DFT results

Q: What does r2SCAN give for CaAl<sub>2</sub>As<sub>2</sub>O<sub>7</sub> [No. 155]?
A: The rigidity modulus is 29.7 GPa, the elastic modulus is 78.9 GPa, the Poisson ratio (ν) is 0.33, the mass per unit volume is 3.41 g/cc, the bulk modulus under hydrostatic loading is 73.5 GPa and the universal anisotropy index A^U is 1.7.

Task: estimate the HSE06 result for ordered Mg<sub>0.5</sub>Hg<sub>0.5</sub>Se [No. 8].
Answer: theoretical bandgap energy 1.50 eV

Q: What does r2SCAN give for NaSrMnH<sub>6</sub> [No. 216]?
A: The magnitude of the Sr quadrupole coupling constant is 9.61 MHz, the highest nuclear quadrupole resonance frequency of strontium is 1.60 MHz, the zz component of the Mn electric-field-gradient tensor in its principal axis system is 12.7 ×10²¹ V/m², the η of the EFG at Mn is 0.00, the magnitude of the Mn quadrupole coupling constant is 101 MHz and the highest nuclear quadrupole resonance frequency of manganese is 30.4 MHz.

Q: What does r2SCAN give for MgMnFe<sub>2</sub>C [No. 123]?
A: The normalized volume derivative of the magnetic moment, (V/M)(dM/dV) is 0.92 and the bulk modulus under hydrostatic loading is 122 GPa.

Task: estimate the HSE06 result for Gd2S3-type Y2O3 [Pnma].
Answer: theoretical bandgap energy 4.27 eV
As measured, Y2O3 (Ia-3) has a band gap of 5.6 eV (approximate).

Task: estimate the r²SCAN+rVV10 with HSE06 band edges result for tetragonal InGaP<sub>2</sub>(001) [zincblende (100)]/orthorhombic PdS<sub>2</sub>(001).
Answer: VBM of InGaP<sub>2</sub> relative to PdS<sub>2</sub> 0.33 eV and CBM of InGaP<sub>2</sub> relative to PdS<sub>2</sub> 1.20 eV

Q: What does HSE06 give for Co2Fe3Cr(PO4)6 [R3]?
A: The magnitude of the largest Fe magnetic moment within atomic spheres is 4.04 μ_B, the magnitude of the largest Co magnetic moment within atomic spheres is 3.15 μ_B, the magnitude of the largest Cr magnetic moment within atomic spheres is 1.66 μ_B and the magnitude of the largest O magnetic moment within atomic spheres is 0.13 μ_B.

Task: estimate the r2SCAN result for ZrSnSi<sub>2</sub>O<sub>8</sub> [No. 82] (biaxial ε<sub>∥</sub> = +3%, (001) plane).
Answer: unit-cell edge length a 4.846 Å, lattice parameter c 10.33 Å, mass per unit volume 5.394 g/cc, mean nearest-neighbour distance 1.757 Å, minimum first-shell distance around Si 1.668 Å and longest Si–X distance (X = first-shell neighbor) 1.673 Å

Q: What does r2SCAN give for Ba<sub>2</sub>CaRhO<sub>6</sub> [No. 225]?
A: The 5p orbital population per Ba atom (occupied states) is 5.9, the occupied Ba 5p band center relative to the valence band maximum is -10.88 eV, the 4d orbital population per Rh atom (occupied states) is 6.4, the occupied Rh 4d band center relative to the valence band maximum is -4.86 eV, the 2p orbital population per O atom (occupied states) is 5.1 and the occupied O 2p band center relative to the valence band maximum is -1.93 eV.

Task: estimate the r²SCAN+rVV10 with HSE06 band edges result for Cc Cu2GeS3(010) on Fm-3m MgO(100).
Answer: VBM of Cu<sub>2</sub>GeS<sub>3</sub> relative to MgO 2.07 eV and CBM of Cu<sub>2</sub>GeS<sub>3</sub> relative to MgO -3.39 eV

Task: estimate the r²SCAN+rVV10 shifted to the HSE06 gap result for KGa<sub>3</sub>Br<sub>8</sub> [No. 12].
Answer: index of refraction for b-polarized light (589 nm) 1.88, 589 nm refractive index along an indicatrix axis inclined at 35° to a 1.88 and 589 nm refractive index for polarization 37° off the c-axis 1.94

Q: What does r²SCAN+rVV10 give for Cs<sub>2</sub>CdBr<sub>3</sub>Cl [No. 71]?
A: The 5p orbital population per Cs atom (occupied states) is 6.0, the occupied Cs 5p band center relative to the valence band maximum is -6.36 eV, the 4d orbital population per Cd atom (occupied states) is 10, the occupied Cd 4d band center relative to the valence band maximum is -6.90 eV, the 4p orbital population per Br atom (occupied states) is 5.7 and the occupied Br 4p band center relative to the valence band maximum is -0.82 eV.